{"compound": "MgAg6In", "space_group": "Amm2", "method": "DFT-r2SCAN", "conventional cell volume [Å³]": 286.1, "number of atoms in the cell": 16}
{"compound": "HfSnSeS2", "space_group": "Pnma", "method": "r2SCAN+rVV10", "cell volume V (20 atoms) [Å³]": 491.4}
{"compound": "hexagonal CdSe", "method": "bond-order (force field)", "cell volume V [Å³]": 110.5, "number of formula units Z": 2, "volume per atom [Å³]": 27.62}
{"compound": "cubic NbN", "method": "SCAN", "cell volume V [Å³]": 85.08, "number of formula units Z": 4, "volume per atom [Å³]": 10.64}
{"compound": "ZrFe4Al8", "space_group": "I4/mmm", "method": "DFT-PBE", "unit cell volume (Z = 2) [Å³]": 367.1}
{"compound": "Pb4HfZrSn2O12", "space_group": "Amm2", "method": "SevenNet-l3i5 (machine-learned potential)", "unit cell volume [Å³]": 582.7, "number of formula units Z": 2}
{"compound": "Mg2SeS", "space_group": "R-3m", "method": "r2SCAN+rVV10", "unit-cell volume (hexagonal axes, 12 atoms) [Å³]": 225.4}
{"compound": "InAl2", "space_group": "I4/mmm", "method": "DFT (LDA)", "conventional cell volume [Å³]": 113.1, "number of formula units Z": 2}
{"compound": "K5AgPb3I12", "space_group": "Pm", "method": "DFT-r2SCAN", "unit-cell volume (21 atoms) [Å³]": 1028, "volume per atom [Å³]": 48.93}
{"compound": "NaNbO3", "space_group": "P4mm", "method": "PET-OMat-S (machine-learned potential)", "unit cell volume [Å³]": 65.91, "number of formula units Z": 1}
{"compound": "AgNbS3", "space_group": "Cmcm", "method": "DFT-PBEsol", "cell volume [Å³]": 357.1, "number of atoms in the cell": 20}
{"compound": "Mg16Zn8TeSe15S8", "space_group": "P1", "method": "r2SCANh", "cell volume (Z = 1) [Å³]": 1154}
{"compound": "Co2PtNiSi2", "space_group": "P-4m2", "method": "PET-OMat-S (machine-learned potential)", "volume of the unit cell [Å³]": 78.94, "number of atoms in the cell": 6}
{"compound": "FeSi-type OsSi", "method": "DFT-PBE", "unit cell volume (8 atoms) [Å³]": 109.7}
{"compound": "Al3PAs2", "space_group": "Pmm2", "method": "DFT-PBEsol", "unit cell volume [Å³]": 264.1, "number of atoms in the cell": 12}
{"compound": "LaB2C4", "space_group": "Cmmm", "method": "DFT-r2SCAN", "cell volume V [Å³]": 161.1, "number of atoms in the cell": 14}
{"compound": "YPt2Sn", "space_group": "Fm-3m", "method": "optB88-vdW", "unit cell volume [Å³]": 323.9, "number of formula units Z": 4, "volume per atom [Å³]": 20.24}
{"compound": "Cs2NiCl5", "space_group": "I4mm", "method": "DFT-r2SCAN", "unit cell volume (Z = 2) [Å³]": 531.3}
{"compound": "Cs6Tl2Pb3Sn4", "space_group": "P1", "method": "DFT-r2SCAN", "cell volume V [Å³]": 769.7, "number of atoms in the cell": 15}
{"compound": "Ba5Mg", "space_group": "P-62m", "method": "r2SCAN+SOC", "cell volume (Z = 1) [Å³]": 328.8, "volume per atom [Å³]": 54.80}
{"compound": "hexagonal chlorapatite Ca5(PO4)3Cl", "method": "DFT-r2SCAN", "unit cell volume (Z = 2) [Å³]": 544.7}
{"compound": "TiNiRuPt", "space_group": "Pmmm", "method": "DFT-r2SCAN", "cell volume [Å³]": 54.00, "number of atoms in the cell": 4, "volume per atom [Å³]": 13.50}
{"compound": "InGa3Al4N8", "space_group": "Cm", "method": "DFT-r2SCAN", "cell volume [Å³]": 364.3, "number of formula units Z": 2, "volume per atom [Å³]": 11.38}
{"compound": "Sn3SiGe2C6", "space_group": "Cm", "method": "MACE-MPA-0+D3(BJ) (machine-learned potential)", "cell volume [Å³]": 328.0, "number of atoms in the cell": 24}